DFT results

r²SCAN predicts that Na2TiI6 [P21/c] has a Frohlich mass (hole) of 1.1 m_e and a Frohlich mass (electron) of 1.7 m_e.
r²SCAN gives post-perovskite magnesium metagermanate [Cmcm, no. 63] a Frohlich mass (hole) of 2.1 m_e and a Frohlich mass (electron) of 0.32 m_e.
r²SCAN gives zinc hexafluorotitanate [R3̄, no. 148] a Frohlich mass (hole) of 3.4 m_e and a Frohlich mass (electron) of 11 m_e.
r²SCAN gives β-gallium(III) selenide a Frohlich mass (hole) of 0.72 m_e and a Frohlich mass (electron) of 0.18 m_e.